Simulation summary

With r2SCAN+U, we obtain for Ca3CoIrO6 (space group C2/c) a theoretical volume deformation potential of the minimum direct band gap of 0.43 eV, a logarithmic volume derivative of the magnetic moment of 0.01 and a modulus of hydrostatic compression of 127 GPa.
With r2SCAN+rVV10, we obtain for orthorhombic CdDyCsSe3 (space group Cmcm) (remark: 4f levels left out) a theoretical volume deformation potential of the minimum direct band gap of -1.09 eV and a modulus of hydrostatic compression of 26.2 GPa.